First-principles data

A Hg_i center in ordered Mg0.5Hg0.5Te (space group I-42d) was studied in r2SCAN+rVV10 with HSE06 band edges (remark: further charges may be stable), where its transition level above valence band (+2/0) equals 0.78 eV and its transition level below conduction band (+2/0) equals 0.85 eV.

Sc2N (space group R-3m) was studied in r²SCAN, where its field gradient Vzz (Sc) equals -0.40 ×10²¹ V/m², its field gradient's asymmetry (Sc) equals 0.00, its quadrupole coupling size (Sc) equals 2.15 MHz, its highest NQR line (Sc) equals 0.461 MHz, its field gradient Vzz (N) equals 0.74 ×10²¹ V/m² and its field gradient's asymmetry (N) equals 0.00.

Within r2SCAN+D3(BJ), Sb2AsS2 (space group C2/m) is found to have a lowest optical phonon at the zone centre (negative if imaginary) of 25.98 cm⁻¹.

Within r2SCAN+rVV10 with HSE06 band edges, rhombohedral MoS2(0001) deposited on rhombohedral YOF(0001) is found to have a valence offset (film less substrate) of 1.72 eV and a conduction offset (film less substrate) of -3.52 eV.

FeGa2Si (space group P63/mmc) (under biaxial strain of -1.2% in the (0001) plane) was studied in GGA-PBEsol, where its density of states within about 0.2 eV of the Fermi level equals 0.404 states/eV per atom, its energy relative to the unstrained cell equals 4.253 meV/atom and its mean in-plane stress, positive in tension equals -4.349 GPa.

Within BEEF-vdW, Ca substituting for Ba (12-fold site) in Ba2SrIn (space group P4mm) (1 in 16) is found to have a density of states within about 0.4 eV of the Fermi level of 1.206 states/eV per atom.

Al3P2As (space group I-4m2) was studied in GFN1-xTB (tight binding), where its shear modulus (Hill average) equals 34.81 GPa, its Young's modulus (Hill average) equals 89.41 GPa, its elastic constant C11 equals 123.9 GPa, its elastic constant C12 equals 29.94 GPa, its elastic constant C13 equals 53.87 GPa and its elastic constant C33 equals 98.92 GPa.

Within MPB, on r2SCAN+rVV10 with the gap of HSE06, YSb3Se6 (space group P21/m) (remark: the shortest wavelength that was tried) is found to have a shortest wavelength at which a waveguide's dispersion is anomalous of 1349 nm.